Within r2SCAN, orthorhombic Ge$_{2}$SiO$_{6}$ (Ibam) is found to have a conventional cell volume of 541.4 Å³, a number of atoms in the cell of 36 and a volume per atom of 15.04 Å³.
orthorhombic InGa$_{4}$As$_{2}$Sb$_{3}$ (Imm2) was studied in MACE-MPA-0+D3(BJ) (machine-learned potential), where its unit-cell volume (20 atoms) equals 548.5 Å³.
V4CN3 (Pm-3m) was studied in RPBE, where its volume of the unit cell (Z = 1) equals 71.22 Å³ and its volume per atom equals 8.903 Å³.
antifluorite Mg$_{2}$Ge was studied in r2SCAN, where its cell volume (Z = 4) equals 256.6 Å³.